DFT results

| crystal | symmetry | theory | result |
|---|---|---|---|
| YbCuAs2 | No. 129 | DFT-r2SCAN | conventional cell volume (Z = 2) 147.8 Å³ |
| In3AlSbN3 | No. 25 | HSE12+SOC | cell volume V (8 atoms) 141.5 Å³ |
| HfTaIr6 | Fm-3m | DFT-r2SCAN | conventional cell volume (32 atoms) 482.6 Å³ |
| cubic Laves phase lanthanum dialuminide | No. 227 | DFT-PBEsol | conventional cell volume 523.6 Å³; number of formula units Z 8 |